Formula  Symmetry  Theory  Theoretical layer band gap [eV]
In₂VTe₄  P3̄m1  HSE06  1.35